Calculated properties

Calculations on Ti2V4O9 (P-3c1) with Boltzmann equation in the hybrid HSE06 (remark: without scattering by spins) yield a lattice thermal conductivity anisotropy ratio κ_max/κ_min at 300 K (BTE, HSE06) of 1.17, a HSE06 Boltzmann-transport lattice thermal conductivity κ_l along the poorest-conducting direction at 300 K of 11.04 W/mK and a κ_l,avg (HSE06, T = 300 K) of 12.32 W/mK.